Calculated properties

Q: What does r2SCAN give for tetragonal Ti4TaAl5 (space group P4/mmm) (under biaxial strain of +1.6% in the (001) plane)?
A: The (001) out-of-plane strain is -1.429 %.

Q: What does HSE06 give for tetragonal HgTa2O6 (space group P42/mnm) (under biaxial strain of -1.5% in the (001) plane)?
A: The (001) out-of-plane strain is 1.526 %.